At the DFT-r2SCAN level, ScMg$_{3}$Zr$_{3}$ (No. 176) shows an electrons per atom (filled shells, Sc 3d) of 1.8, a band centre from the Fermi level (filled shells, Sc 3d) of -1.09 eV, an electrons per atom (filled shells, Zr 4d) of 3.4 and a band centre from the Fermi level (filled shells, Zr 4d) of -1.08 eV.
According to DFT-r2SCAN, LiPu$_{4}$Tl$_{5}$ (No. 123) has an electrons per atom (filled shells, Pu 6d) of 2.2, a band centre from the Fermi level (filled shells, Pu 6d) of -2.33 eV, an electrons per atom (filled shells, Pu 5f) of 5.5, a band centre from the Fermi level (filled shells, Pu 5f) of -0.87 eV, an electrons per atom (filled shells, Tl 6s) of 1.2 and a band centre from the Fermi level (filled shells, Tl 6s) of -6.53 eV.
At the DFT-r2SCAN level, SrLaInO$_{4}$ (No. 29) shows an electrons per atom (filled shells, La 5d) of 1.2, a band centre from the valence band top (filled shells, La 5d) of -1.97 eV, an electrons per atom (filled shells, La 4f) of 0.2, a band centre from the valence band top (filled shells, La 4f) of -1.21 eV, an electrons per atom (filled shells, In 5s) of 0.5 and a band centre from the valence band top (filled shells, In 5s) of -4.71 eV.
According to r2SCAN+rVV10, Rb$_{2}$Cu$_{2}$CrTe$_{4}$ (No. 12) has an electrons per atom (filled shells, Te 5s) of 1.8, a band centre from the Fermi level (filled shells, Te 5s) of -11.01 eV, an electrons per atom (filled shells, Te 5p) of 4.8 and a band centre from the Fermi level (filled shells, Te 5p) of -2.53 eV.